HSE06 gives F on O's site next to interstitial O in cubic Y2O3 in Ia-3 (remark: the host may rearrange around F_O–O_i(+1)) a total spin moment for q = +1 of 0 Bohr magnetons.
r2SCAN predicts that Li3Nd3W2O12 in Ia-3d has a principal EFG component Vzz at the Li site of 0.035 ×10²¹ V/m², a Li quadrupolar asymmetry parameter ηQ of 0.00, a magnitude of the Li quadrupole coupling constant of 0.033 MHz, a highest Li NQR frequency of 0.017 MHz, a principal EFG component Vzz at the W site of -16.1 ×10²¹ V/m² and a W quadrupolar asymmetry parameter ηQ of 0.00.
r2SCAN+SOC gives Ti₂Pr₂O₅S₂ in I4/mmm (remark: The undoped crystal's own electrons and holes change the coefficient by 10 μV/K or more up to 10¹⁸ per cm³ at 900 K, and the second set's often at heavier doping and lower temperature too. Those values hang on the gap, and on giving electrons and holes the same relaxation time. r2SCAN usually makes a gap too narrow. In the DFT code and without spin-orbit coupling, HSE06 gives these bands a gap of 2.05 eV) an a-axis electrical conductivity per relaxation time σ/τ of the undoped material at 600 K of 0.00018 ×10¹⁸ per Ω m s, an a-axis electrical conductivity per relaxation time σ/τ of the undoped material at 900 K of 0.012 ×10¹⁸ per Ω m s, a ratio of c-axis electrical conductivity to relaxation time at 600 K without doping of 9.9e-07 ×10¹⁸ per Ω m s and a ratio of c-axis electrical conductivity to relaxation time at 900 K without doping of 0.00016 ×10¹⁸ per Ω m s.
r2SCAN gives RhCr₃P₄ in Pm a principal EFG component Vzz at the Rh site of -1.95 ×10²¹ V/m² and a Rh quadrupolar asymmetry parameter ηQ of 0.00.
r2SCAN predicts that fluorite-type PtAl2 in Fm-3m has a superconducting energy gap of 0.066 meV, a superconducting London penetration depth of 29 nm, a superconducting coherence length of 2400 nm, a renormalized Sommerfeld coefficient γ0(1 + λep) of 3.8 mJ/(K² mol of formula units), a total DOS at the Fermi level (both spins) of 0.38 per eV per atom and a free-carrier plasma frequency of 8.2 eV.
r2SCAN predicts that Rh₃MgGe₇ in R3̄c has an absorption cross section per unit volume of a small sphere in water from 400 to 700 nm of 10 μm²/μm³ and an absorption cross section per unit volume of a small sphere in water from 700 to 1350 nm of 3.9 μm²/μm³.
r2SCAN gives Ir₂Y₆O in P2₁/c an E_form of -1.22 eV/atom.
r2SCAN with HSE06 band edges predicts that the Y_Ba defect in hexagonal perovskite NiBaO₃ has a no-phonon line energy for hole trapping by the defect in charge state 0 of 2.27 eV, a Franck–Condon shift for hole capture at charge 0 of 0.91 eV, a mean phonon energy Eph for capture of a hole by the 0 charge state of 48 meV, a lower bound on the HR factor for hole capture at charge 0 of 18.9, a classical nonradiative hole-trapping barrier (defect charge 0 before capture) of 0.50 eV and a photoluminescence peak energy for radiative recombination of a valence-band hole with the defect in charge state 0 of 1.36 eV.
r2SCAN gives ErCuW2O8 in P-1 a V/N of 12.7 Å3/atom.
r2SCAN+U predicts that CrAlO₃ in R3̄ has a B0 of 244 GPa.
r2SCAN+rVV10 predicts that VKRbSe₂S in C2/m has an energy above the hull (EAH) of 2 meV/atom, a cohesive energy of 3.83 eV/atom and a ρ of 3.34 g cm⁻³.
r2SCAN+rVV10 predicts that SnBa₂Br in C2/m has a density of states at the Fermi level of 0.078 per eV per atom.
HSE06 predicts that Cs2S in Fm-3m has a computed smallest direct gap of 3.47 eV.
r2SCAN gives Sn₃Zn₂Ba₂ in Cmcm a principal EFG component Vzz at the Zn site of -2.60 ×10²¹ V/m², a Zn quadrupolar asymmetry parameter ηQ of 0.60, a magnitude of the Zn quadrupole coupling constant of 7.66 MHz and a highest Zn NQR frequency of 2.17 MHz.
r2SCAN predicts that Al₂AuIr₂CrTi₂ in P4̄m2 has an average interband dielectric loss factor ε″ over the 800–2500 nm band of 30.
r2SCAN predicts that AmPdSr₂O₆ in P2₁/c has a density of states at the Fermi level with spin-orbit coupling of 0.05 per eV per atom.
LDA predicts that HfTe2 in P63mc has an E_form of -0.81 eV/atom.
r2SCAN gives InAuCuSc in F4̄3m an absorption cross section per unit volume of a small sphere in water from 400 to 700 nm of 18 μm²/μm³ and an absorption cross section per unit volume of a small sphere in water from 700 to 1350 nm of 5.0 μm²/μm³.
r2SCAN gives Na₂KAs in Pmmn an electron effective mass of 0.12 m₀.
r2SCAN+SOC predicts that negative charge carriers (e⁻) in OsSc₃C₄ in C2/m (remark: The undoped crystal's own electrons and holes change the coefficient by 10 μV/K or more up to 10²¹ per cm³ at 300 K, up to 10²¹ at 600 K and up to 10²¹ at 900 K, and the second set's often at heavier doping and lower temperature too. Those values, of which some even have their sign reversed, hang on the overlap, and on giving electrons and holes the same relaxation time. r2SCAN can close a real gap. HSE06 gives these bands no gap) has a thermopower at 900 K for a doping level of 1e+18 cm⁻³ of 24 μV/K, a thermopower at 900 K for a doping level of 1e+19 cm⁻³ of 24 μV/K, a thermopower at 900 K for a doping level of 1e+20 cm⁻³ of 24 μV/K and a thermopower at 900 K for a doping level of 1e+21 cm⁻³ of 23 μV/K.
HSE06 predicts that NiLi₂Cl₄ in Cmmm has a computed smallest direct gap of 4.54 eV.
r2SCAN+U+rVV10 gives VScRbCl₆ in P3̄1c a magnitude of the Sc quadrupole coupling constant of 0.172 MHz, a highest Sc NQR frequency of 0.037 MHz, a principal EFG component Vzz at the V site of 0.016 ×10²¹ V/m², a V quadrupolar asymmetry parameter ηQ of 0.00, a magnitude of the V quadrupole coupling constant of 0.020 MHz and a highest V NQR frequency of 0.004 MHz.
r2SCAN with HSE06 band edges gives InP(100) covered by PdCoO₂ (remark: this method failed a lab check: a barrier's change between two contacts on one III–V crystal; this method failed a lab check: a barrier's change between two nitrides or other such compounds on Si or Ge) a φBn of -0.0834 eV and a φBp of 1.42 eV.
PBEsol+SOC gives Sn₂AuIr in P3̄m1 an electrical resistivity at 300 K of 15.0 μΩ cm.
MACE-MPA-0 (machine-learned potential) gives the IrNdSi₃ (1 0 0) surface in I4mm (4.2 Å thin film) a γ_surf of 1.22 J m⁻².
r2SCAN predicts that ScFePd6 in Fm-3m has a V/N of 15.0 Å3/atom.
r2SCAN gives ZnAuSc in Immm a shortest Zn–Zn distance of 2.47 Å, a minimum gold–zinc bond distance d_min of 2.56 Å and a minimum scandium–gold bond distance d_min of 2.95 Å.
SCAN0 gives Fr4AuBr3 in Cmmm a computed band-gap energy of 4.69 eV.
r2SCAN+rVV10 predicts that Sb8Se3 in R-3m has a V/N of 29.2 Å3/atom.
r2SCAN+rVV10 gives Ti₂AlO₅ in Cmcm a ρ of 3.91 g cm⁻³, an energy relative to the most stable decomposition products of 40 meV/atom and a cohesive energy of 6.77 eV/atom.
r2SCAN predicts that ReCsOF₆ in P2₁/c has an E_form of -2.53 eV/atom.
r2SCAN gives ZrRhPd in Cmmm a product of resistivity and electron mean free path along the least favourable axis of 27.3 ×10⁻¹⁶ Ω m².